Fe4CoPdAu2 [I4/mmm] by PET-OMat-S (machine-learned potential) => unit cell volume 222.7 Å³, number of formula units Z 2
Ag by GFN1-xTB (tight binding) => cell volume (4 atoms) 75.72 Å³
Cu14AlSi [Amm2] by r²SCAN => unit cell volume (Z = 2) 373.4 Å³, volume per atom 11.67 Å³
WCu2Al [P4mm] by MACE-MPA-0 (machine-learned potential) => cell volume 53.54 Å³, number of atoms in the cell 4
ordered Mg0.25Cd0.5Zn0.25Te [I-4] by r2SCAN+rVV10 => conventional cell volume (16 atoms) 520.6 Å³, volume per atom 32.54 Å³
KTlH2F4 [I422] by PET-MAD-S 1.6 (machine-learned potential) => cell volume V 230.5 Å³, number of formula units Z 2, volume per atom 14.41 Å³
InCrV2O8 [C2/m] by PBEsol => unit cell volume 298.7 Å³, number of formula units Z 2
KCuTe [P63/mmc] by rev-vdW-DF2 => cell volume V 173.5 Å³, number of atoms in the cell 6, volume per atom 28.92 Å³